- Rb2P2S6 (Immm), holes: HSE06 + spin-orbit coupling (PF/τ)_max (300 K) 15 ×10¹⁰ W/(m K² s), (PF/τ)_max (600 K) 26 ×10¹⁰ W/(m K² s), (PF/τ)_max (900 K) 35 ×10¹⁰ W/(m K² s)
- monoclinic In₃AsSe₃ (#8), electron carriers: r²SCAN + spin-orbit coupling (remark: The undoped crystal's own electrons and holes change the coefficient by 10 μV/K or more up to 10¹⁸ per cm³ at 600 K and up to 10¹⁸ at 900 K, and the second set's often at heavier doping and lower temperature too. Those values hang on the gap, and on giving electrons and holes the same relaxation time. r2SCAN usually makes a gap too narrow. HSE06 gives these bands a gap of 0.91 eV) (PF/τ)_max (300 K) 1.3 ×10¹⁰ W/(m K² s), (PF/τ)_max (600 K) 3.5 ×10¹⁰ W/(m K² s), (PF/τ)_max (900 K) 6.3 ×10¹⁰ W/(m K² s)
- B1 LaSb, holes: HSE06 + spin-orbit coupling (PF/τ)_max (300 K) 5.5 ×10¹⁰ W/(m K² s), (PF/τ)_max (600 K) 19 ×10¹⁰ W/(m K² s), (PF/τ)_max (900 K) 33 ×10¹⁰ W/(m K² s)
- Lu2Ge2O7 (C2/m), holes: r²SCAN + spin-orbit coupling (remark: The holes are so heavy that they may hop rather than move in bands, which the calculation assumes) (PF/τ)_max (300 K) 12 ×10¹⁰ W/(m K² s), (PF/τ)_max (600 K) 12 ×10¹⁰ W/(m K² s), (PF/τ)_max (900 K) 12 ×10¹⁰ W/(m K² s)
- monoclinic Ta₂BaN₄ (#9), electron carriers: HSE06 + spin-orbit coupling (PF/τ)_max (300 K) 13 ×10¹⁰ W/(m K² s), (PF/τ)_max (600 K) 26 ×10¹⁰ W/(m K² s), (PF/τ)_max (900 K) 31 ×10¹⁰ W/(m K² s)
- rhombohedral ZnTiS₃O₁₂ (#161), holes: HSE06 + spin-orbit coupling (remark: The holes are so heavy that they may hop rather than move in bands, which the calculation assumes) (PF/τ)_max (300 K) 5.2 ×10¹⁰ W/(m K² s), (PF/τ)_max (600 K) 5.8 ×10¹⁰ W/(m K² s), (PF/τ)_max (900 K) 5.6 ×10¹⁰ W/(m K² s)
- In8As7P (F-43m), electrons: r²SCAN + spin-orbit coupling (remark: The undoped crystal's own electrons and holes change the coefficient by 10 μV/K or more up to 10¹⁸ per cm³ at 600 K and up to 10¹⁸ at 900 K, and the second set's often at heavier doping and lower temperature too. Those values hang on the gap, and on giving electrons and holes the same relaxation time. r2SCAN usually makes a gap too narrow. HSE06 gives these bands a gap of 0.47 eV) peak relaxation-time-normalized power factor at 600 K with S at least 100 μV K⁻¹ in absolute value 1.5 ×10¹⁰ W/(m K² s), peak relaxation-time-normalized power factor at 900 K with S at least 100 μV K⁻¹ in absolute value 3.0 ×10¹⁰ W/(m K² s)
- Li2ZnSnSe4 (Pc), electrons: HSE06 + spin-orbit coupling (PF/τ)_max (300 K) 9.1 ×10¹⁰ W/(m K² s), (PF/τ)_max (600 K) 22 ×10¹⁰ W/(m K² s), (PF/τ)_max (900 K) 31 ×10¹⁰ W/(m K² s)
- tetragonal BaTe₂ (#140), holes: r²SCAN + spin-orbit coupling (remark: The undoped crystal's own electrons and holes change the coefficient by 10 μV/K or more up to 10¹⁸ per cm³ at 600 K and up to 10¹⁹ at 900 K, and the second set's often at heavier doping and lower temperature too. Those values hang on the gap, and on giving electrons and holes the same relaxation time. r2SCAN usually makes a gap too narrow. HSE06 gives these bands a gap of 1.06 eV) (PF/τ)_max (300 K) 3.9 ×10¹⁰ W/(m K² s), (PF/τ)_max (600 K) 11 ×10¹⁰ W/(m K² s), (PF/τ)_max (900 K) 21 ×10¹⁰ W/(m K² s)
- chalcopyrite InCuSe₂, holes: r²SCAN + spin-orbit coupling (remark: The undoped crystal's own electrons and holes change the coefficient by 10 μV/K or more up to 10¹⁹ per cm³ at 300 K, up to 10²⁰ at 600 K and up to 10²⁰ at 900 K, and the second set's often at heavier doping and lower temperature too. Those values, of which some even have their sign reversed, hang on the gap, and on giving electrons and holes the same relaxation time. r2SCAN can close a real gap) (PF/τ)_max (300 K) 14 ×10¹⁰ W/(m K² s), (PF/τ)_max (600 K) 41 ×10¹⁰ W/(m K² s), (PF/τ)_max (900 K) 64 ×10¹⁰ W/(m K² s)
- monoclinic Ti₂Ga₂O₇ (#14), holes: HSE06 + spin-orbit coupling (PF/τ)_max (300 K) 8.7 ×10¹⁰ W/(m K² s), (PF/τ)_max (600 K) 22 ×10¹⁰ W/(m K² s), (PF/τ)_max (900 K) 30 ×10¹⁰ W/(m K² s)
- InGeSe3 (P-31m), electrons: HSE06 + spin-orbit coupling peak relaxation-time-normalized power factor at 900 K with S at least 100 μV K⁻¹ in absolute value 8.0 ×10¹⁰ W/(m K² s)
- tetragonal UCs₂O₄ (#139), electron carriers: r²SCAN + spin-orbit coupling (remark: The undoped crystal's own electrons and holes change the coefficient by 10 μV/K or more up to 10¹⁸ per cm³ at 900 K, and the second set's often at heavier doping and lower temperature too. Those values hang on the gap, and on giving electrons and holes the same relaxation time. r2SCAN usually makes a gap too narrow. HSE06 gives these bands a gap of 3.00 eV; The electrons are so heavy that they may hop rather than move in bands, which the calculation assumes) (PF/τ)_max (300 K) 5.6 ×10¹⁰ W/(m K² s), (PF/τ)_max (600 K) 9.7 ×10¹⁰ W/(m K² s), (PF/τ)_max (900 K) 12 ×10¹⁰ W/(m K² s)
- Ag2CrO4 (Fd-3m), holes: r²SCAN + spin-orbit coupling (remark: The undoped crystal's own electrons and holes change the coefficient by 10 μV/K or more up to 10¹⁸ per cm³ at 900 K, and the second set's often at heavier doping and lower temperature too. Those values hang on the gap, and on giving electrons and holes the same relaxation time. r2SCAN usually makes a gap too narrow. HSE06 gives these bands a gap of 2.42 eV) (PF/τ)_max (300 K) 14 ×10¹⁰ W/(m K² s), (PF/τ)_max (600 K) 34 ×10¹⁰ W/(m K² s), (PF/τ)_max (900 K) 42 ×10¹⁰ W/(m K² s)
- monoclinic Mg₂BN₂Br (#15), holes: r²SCAN + spin-orbit coupling (PF/τ)_max (300 K) 14 ×10¹⁰ W/(m K² s), (PF/τ)_max (600 K) 25 ×10¹⁰ W/(m K² s), (PF/τ)_max (900 K) 31 ×10¹⁰ W/(m K² s)
- BaSrHfSnO6 (F-43m), holes: HSE06 + spin-orbit coupling (PF/τ)_max (300 K) 34 ×10¹⁰ W/(m K² s), (PF/τ)_max (600 K) 61 ×10¹⁰ W/(m K² s), (PF/τ)_max (900 K) 74 ×10¹⁰ W/(m K² s)
- SrZrSe3 (Pnma), holes: HSE06 + spin-orbit coupling (PF/τ)_max (300 K) 2.9 ×10¹⁰ W/(m K² s), (PF/τ)_max (600 K) 8.3 ×10¹⁰ W/(m K² s), (PF/τ)_max (900 K) 16 ×10¹⁰ W/(m K² s)
- tetragonal Ga₂AuAgTe₄ (#82), holes: HSE06 + spin-orbit coupling peak relaxation-time-normalized power factor at 300 K with S at least 100 μV K⁻¹ in absolute value 4.1 ×10¹⁰ W/(m K² s), peak relaxation-time-normalized power factor at 600 K with S at least 100 μV K⁻¹ in absolute value 15 ×10¹⁰ W/(m K² s)
- hexagonal Sr₃CoC₃N₃ (#176), holes: HSE06 + spin-orbit coupling (PF/τ)_max (300 K) 20 ×10¹⁰ W/(m K² s), (PF/τ)_max (600 K) 25 ×10¹⁰ W/(m K² s), (PF/τ)_max (900 K) 25 ×10¹⁰ W/(m K² s)
- rhombohedral YKO₂ (#166), holes: r²SCAN + spin-orbit coupling (PF/τ)_max (300 K) 33 ×10¹⁰ W/(m K² s), (PF/τ)_max (600 K) 49 ×10¹⁰ W/(m K² s), (PF/τ)_max (900 K) 55 ×10¹⁰ W/(m K² s)
- Ag2MgSnSe4 (I-4), electrons: r²SCAN + spin-orbit coupling (remark: The undoped crystal's own electrons and holes change the coefficient by 10 μV/K or more up to 10¹⁸ per cm³ at 900 K, and the second set's often at heavier doping and lower temperature too. Those values hang on the gap, and on giving electrons and holes the same relaxation time. r2SCAN usually makes a gap too narrow. HSE06 gives these bands a gap of 1.27 eV) (PF/τ)_max (300 K) 1.3 ×10¹⁰ W/(m K² s), (PF/τ)_max (600 K) 3.6 ×10¹⁰ W/(m K² s), (PF/τ)_max (900 K) 9.2 ×10¹⁰ W/(m K² s)
- orthorhombic SrO₂ (#62), electron carriers: HSE06 + spin-orbit coupling (PF/τ)_max (300 K) 14 ×10¹⁰ W/(m K² s), (PF/τ)_max (600 K) 41 ×10¹⁰ W/(m K² s), (PF/τ)_max (900 K) 68 ×10¹⁰ W/(m K² s)
- orthorhombic Au₂O₇Se₂ (#32), electron carriers: r²SCAN + spin-orbit coupling (PF/τ)_max (300 K) 4.6 ×10¹⁰ W/(m K² s), (PF/τ)_max (600 K) 13 ×10¹⁰ W/(m K² s), (PF/τ)_max (900 K) 20 ×10¹⁰ W/(m K² s)
- swedenborgite (Be₄NaSbO₇), holes: r²SCAN + spin-orbit coupling (PF/τ)_max (300 K) 18 ×10¹⁰ W/(m K² s)